Simulation summary

According to PBEsol, zinc silicon nitride (ZnSiN2) in R3m (+6.75% shear strain between [1-100] and [0001]) has a calculated smallest valence-to-conduction band gap at the same k-point of 0.696 eV.